Task: estimate the PBEsol result for tetragonal AgCu₃Pd₅ in I4̄m2.
Answer: unit cell volume 283.1 Å³ and number of atoms in the cell 18

Q: What does PBEsol give for trigonal AgCu₂In in P3̄m1?
A: The unit cell volume is 62.66 Å³ and the number of formula units Z is 1.

Q: What does PBE give for Mg2In6Bi in P-31m?
A: The unit cell volume (9 atoms) is 241.4 Å³ and the volume per atom is 26.82 Å³.

Q: What does HSE06+D3 give for trigonal S₆Sn₂Ti in P3̄1m?
A: The unit cell volume is 201.3 Å³ and the number of formula units Z is 1.

Q: What does r2SCAN give for trigonal H₅Mn₈ in P3̄m1?
A: The unit cell volume (Z = 1) is 122.2 Å³.

Task: estimate the r2SCAN+rVV10 result for orthorhombic Ba₂Ge₃Si in Pnma.
Answer: unit cell volume 713.5 Å³ and number of formula units Z 4

Task: estimate the r2SCAN result for tetragonal AlCoFe₄Si₄ in P4mm.
Answer: unit cell volume 103.7 Å³, number of atoms in the cell 10 and volume per atom 10.37 Å³

Task: estimate the PBEsol result for tetragonal HfO₆Sr₂Zr in I4/m.
Answer: unit cell volume 271.8 Å³ and number of atoms in the cell 20